DFT results

According to DFT-r2SCAN, hexagonal NiCu4Al in P-6 has a shear modulus of 61 GPa and a Young's modulus of 163 GPa.
According to DFT-r2SCAN, the 151Eu Mössbauer spectrum of EuRu2P2 in I4/mmm has an isomer shift against EuF3 (Eu) of -9.9 mm/s, a quadrupole coupling (Eu) of -10.87 mm/s, a field gradient Vzz (Eu) of -8.65 ×10²¹ V/m² and a field gradient's asymmetry (Eu) of 0.00.
According to r²SCAN+rVV10, Rb2Li2ZrTe4 in C222 has an energy above hull of 9 meV/atom, a cohesive energy of 3.52 eV/atom, a density of 4.13 g/cm³ and a formation energy with spin-orbit coupling of -1.191 eV/atom.
At the DFT-HSE06 level, Sc2Rh4CdAl in P4/mmm (on the lattice of Sc2Rh4TlAl) shows a calculated band gap of 0.00 eV.
At the AM05 level, hexagonal LiSrP in P-6m2 (under biaxial strain of +1.2% in the (11-20) plane) shows an energy relative to the unstrained cell of 2.135 meV/atom and a mean in-plane stress, positive in tension of 1.181 GPa.
According to r²SCAN shifted to the HSE06 gap, trigonal Tl6Si2O7 in P-3 has a refractive index at 589 nm (across c) of 2.26 and a refractive index at 589 nm (along c) of 2.25.
At the DFT-PBEsol level, CsHgAlCl6 in P312 (remark: without LO-TO splitting) shows a highest zone-center phonon of 354 cm-1.
At the DFT-r2SCAN level, NpTi2O6 in C2/m shows a shear modulus of 71 GPa and a Young's modulus of 185 GPa.
According to r²SCAN+U+rVV10, monoclinic UTiI6 in C2/m has a shear modulus of 7.0 GPa, a Young's modulus of 17.6 GPa, a Poisson ratio of 0.25, a density of 5.31 g/cm³, a hydrostatic bulk modulus of 11.3 GPa and a universal anisotropy index of 1.7.
According to DFT-r2SCAN, orthorhombic Ca3GaGe2 in Pnma has a states at the Fermi level per eV per atom of its element (Ca 3d) of 0.44, a states at the Fermi level per eV per atom of its element (Ga 4s) of 0.032, a states at the Fermi level per eV per atom of its element (Ga 4p) of 0.46, a states at the Fermi level per eV per atom of its element (Ge 4s) of 0.012 and a states at the Fermi level per eV per atom of its element (Ge 4p) of 0.47.
According to DFT-r2SCAN, Ba2ZnGa2 in Immm has a reflectance (450 nm) of 41 %, a reflectance (550 nm) of 48 %, a reflectance (633 nm) of 48 % and a reflectance (650 nm) of 48 %.
At the DFT-r2SCAN level, the (Be(C)–P(C)) defect complex in cubic diamond (C) shows a transition level above valence band (+1/0) of 0.74 eV and a transition level above valence band (0/-1) of 1.38 eV.
At the DFT-r2SCAN level, monoclinic Ca2IrP2 in C2/m shows a shear modulus of 41.5 GPa, a Young's modulus of 106 GPa, a Poisson ratio of 0.28, a density of 5.34 g/cm³, a hydrostatic bulk modulus of 78.4 GPa and a universal anisotropy index of 0.54.
At the DFT-r2SCAN level, La2Ni3PdSi4 in P-4m2 shows a states at the Fermi level per eV per atom of its element (La 5d) of 0.73, a states at the Fermi level per eV per atom of its element (La 4f) of 0.080, a states at the Fermi level per eV per atom of its element (Ni 3d) of 0.56, a states at the Fermi level per eV per atom of its element (Pd 4d) of 0.39 and a states at the Fermi level per eV per atom of its element (Si 3p) of 0.43.
According to DFT-r2SCAN, ZnInGaSe2S2 in C2 has an elastic constant (C11) of 80.8 GPa, an elastic constant (C12) of 34.3 GPa, an elastic constant (C13) of 13.0 GPa, an elastic constant (C22) of 61.4 GPa, an elastic constant (C23) of 34.5 GPa and an elastic constant (C33) of 71.8 GPa.
According to DFT-HSE06, hexagonal TaSn2 in P6222 (remark: doubtful: it includes the strain energy of another functional's geometry) has a formation energy of 0.06 eV/atom.